DFT results

crystal & symmetry & system & method & remark & result \\
\hline
cubic Laves phase ZrW$_2$ (110) grown on pyrochlore Ca$_2$Ta$_2$O$_7$ (110) & - & - & r2SCAN+rVV10 & - & shortest distance across 1.85 Å; interface dipole 0.28 eV \\
C$_6$H$_6$S$_5$ & P2$_1$/c & - & r2SCAN+rVV10 & - & electrons per atom (filled shells, C 2p) 3.2; electrons per atom (filled shells, H 1s) 0.6; band centre from the valence band top (filled shells, H 1s) -5.56 eV; electrons per atom (filled shells, S 3p) 4.0; band centre from the valence band top (filled shells, S 3p) -3.39 eV \\
sodium yttrium neptunium selenide Na$_4$YNp$_3$Se$_8$ & R$\bar{3}$m & - & r2SCAN+rVV10 & - & effective density of valence states at 300 K 7.6e+19 per cm³; distance to the next valence band of its spin 0.00 eV; distance to the valence top of the other spin 1.69 eV \\
intermetallic TiRu$_2$RhAl$_2$ & Cmmm & under uniaxial strain of -1.2% in the [010] direction & r2SCAN meta-GGA & - & lowest optical phonon at the zone centre (negative if imaginary) 139.2 cm⁻¹ \\
radium zirconium ruthenium oxide Ra$_4$ZrRu$_3$O$_{12}$ & R$\bar{3}$m & - & r2SCAN meta-GGA & - & computed band gap 0.41 eV \\
intermetallic Y$_3$Sc$_2$Ag$_3$ & Immm & - & r2SCAN meta-GGA & - & colour CIELAB (L*) 76; colour CIELAB (a*) 4; colour CIELAB (b*) 5; colour CIELAB (C*) 6 \\
W(110) on N-ended MoN(11−20) (δ-MoN structure) & - & - & r2SCAN+rVV10 & - & work of separation 3.75 J/m²; work of adhesion (at most twice the metal's surface energy) 3.75 J/m²; contact angle 92 degrees; spacing 1.21 Å \\
hafnium zirconium vanadium selenide HfZrVSe$_6$ & R3 & - & r2SCAN+D3(BJ) & - & density of states within about 0.2 eV of the Fermi level 0.364 states/eV per atom; spin polarisation near the Fermi level 70.71 %; largest spin moment on one atom 1.468 μB \\
intermetallic Y$_6$RuRh$_5$(100) & Cmmm & Y$_6$RuRh$_5$-terminated, with Y$_6$RuRh$_5$ beneath & r2SCAN meta-GGA & - & work function 3.58 eV \\
titanium tungsten boride Ti$_2$WB$_6$ & P6/mmm & - & r2SCAN meta-GGA & - & shear modulus 247 GPa; Young's modulus 577 GPa; Poisson ratio 0.17; density 7.46 g/cm³; hydrostatic bulk modulus 290 GPa; universal anisotropy index 0.14 \\
SnSb7 & Pm & - & r2SCAN+rVV10 & - & computed band gap 0.00 eV \\
lithium rhodium oxide LiRhO$_2$ & Fd$\bar{3}$m & - & DFT (PBEsol) & without LO-TO splitting & highest zone-center phonon 523 cm-1 \\
SnMnCu$_2$Se$_2$S$_2$ & C2 & - & r2SCAN shifted to the HSE06 gap & - & refractive index at 589 nm (at 12° from c) 3.16; refractive index at 589 nm (along b) 3.29; refractive index at 589 nm (at 15° from a) 3.50 \\
strontium silver germanide SrAg$_2$Ge$_2$ & I4/mmm & - & r2SCAN meta-GGA & - & mean linear thermal expansion (100 K) 14.8 ppm/K; mean linear thermal expansion (200 K) 17.6 ppm/K; mean linear thermal expansion (300 K) 18.3 ppm/K; mean linear thermal expansion (400 K) 18.5 ppm/K; mean linear thermal expansion (500 K) 18.7 ppm/K; mean linear thermal expansion (700 K) 18.8 ppm/K \\
t-lanthanum vanadate & - & - & r2SCAN+U & - & magnetic moment 0.00 μB/atom \\
Cu8SF6 & R-3 & - & DFT (PBEsol) & - & volume 11.9 Å³/atom \\
film of TiNi$_3$ on AlGaN$_2$ (000$\bar{1}$) & - & - & r2SCAN meta-GGA & - & interface energy 1.74 J/m² \\
strontium zinc iodide SrZnI$_4$ & Pnma & - & r2SCAN+rVV10 & - & density 4.33 g/cm³; energy above competing phases 49 meV/atom; cohesive energy 2.81 eV/atom \\
La5Ag4Ga & P4/mmm & - & r2SCAN meta-GGA & - & mean Bader charge (La) 1.29 e; mean Bader charge (Ag) -1.28 e; mean Bader charge (Ga) -1.32 e \\
cesium copper zirconium fluoride Cs$_2$Cu$_3$ZrF$_{12}$ & R$\bar{3}$m & - & r2SCAN meta-GGA & - & nearest neighbours (Cu–F) 1.89 Å; nearest neighbours (Zr–F) 2.02 Å; nearest neighbours (Cs–F) 3.13 Å \\
AgAlSeS & Cc & electrons & r2SCAN + spin-orbit coupling & - & Seebeck coefficient at 900 K (doping 1e+18 per cm³) -436 μV/K; Seebeck coefficient at 900 K (doping 1e+19 per cm³) -244 μV/K; Seebeck coefficient at 900 K (doping 1e+20 per cm³) -91 μV/K \\
MgPSe$_2$S & C2/m & calculated at 600 K & r2SCAN+rVV10 & - & median speed (heat carriers along the best direction) 2.6 km/s; median lifetime (heat carriers along the best direction) 8.5 ps \\
CaCl2-type platinum dioxide & - & - & r2SCAN+U & - & volume 10.7 Å³/atom \\
monoclinic zirconium dioxide & - & Ge$_{Zr}$-N$_{O}$ complex & HSE06 hybrid DFT & - & binding energy (positive if they attract) (Fermi level at mid-gap) 0.41 eV; binding energy (positive if they attract) (Fermi level at the conduction band's bottom) -0.59 eV; binding energy (positive if they attract) (between neutral defects) 0.74 eV \\